{"compound": "Ni7Co", "space_group": "#187", "method": "r²SCAN", "volume of the conventional unit cell (8 atoms) [Å³]": 84.41}
{"compound": "B20 RuGe", "space_group": "#198", "method": "r²SCAN", "unit cell volume (Z = 4) [Å³]": 114.4, "volume per atom [Å³]": 14.30}
{"compound": "Sc18KB30Sb6", "space_group": "#162", "method": "r²SCAN", "conventional cell volume (55 atoms) [Å³]": 746.4}
{"compound": "InRhMg2", "space_group": "#119", "method": "r²SCAN", "conventional cell volume [Å³]": 140.2, "number of atoms in the cell": 8, "volume per atom [Å³]": 17.53}